AgPTe3 [C2/m] by GGA-PBE -> cell volume 593.4 Å³, number of atoms in the cell 20, volume per atom 29.67 Å³
Zn3Cd2S4Te [Imm2] by Stillinger-Weber (force field) -> cell volume (20 atoms) 467.2 Å³, volume per atom 23.36 Å³
YReRu2Si2 [#65] by SevenNet-0 (machine-learned potential) -> cell volume (Z = 2) 197.1 Å³
potassium tetrasilicate (K2Si4O9) [#176] by GGA-PBE -> cell volume (Z = 2) 375.0 Å³, volume per atom 12.50 Å³
pyrochlore Lu2Hf2O7 [Fd-3m] by r²SCAN -> cell volume (Z = 8) 1113 Å³
EuY2Pt2 [#148] by r²SCAN -> cell volume (hexagonal axes) 1122 Å³, number of atoms in the cell 45
TaW2 [Fmmm] by SevenNet-0 (machine-learned potential) -> cell volume 201.8 Å³, number of formula units Z 4
lead orthostannate (Pb2SnO4) [#139] by HSE -> cell volume 211.8 Å³, number of atoms in the cell 14
AgPuF5 [#15] by r2SCAN+U -> cell volume 402.4 Å³, number of formula units Z 4
Be4Ni3Al5O16 [P1] by r2SCAN+U -> cell volume (28 atoms) 233.5 Å³
CdHgZnTe3 [#156] by PBEsol+D3(BJ) -> cell volume (Z = 1) 185.0 Å³, volume per atom 30.83 Å³
Ti2MoNi [#225] by r²SCAN -> cell volume 229.8 Å³, number of formula units Z 4
ScB6As7 [R3] by PET-OMat-S (machine-learned potential) -> cell volume (hexagonal axes, Z = 3) 663.9 Å³
Fe3Ni7 [#12] by MACE-MPA-0 (machine-learned potential) -> cell volume (20 atoms) 224.7 Å³, volume per atom 11.23 Å³
KMg2BO3Cl2 [R32] by SevenNet-l3i5+D3(BJ) (machine-learned potential) -> cell volume (hexagonal axes) 572.3 Å³, number of formula units Z 3
PdBi [Cm] by r²SCAN -> cell volume (16 atoms) 343.4 Å³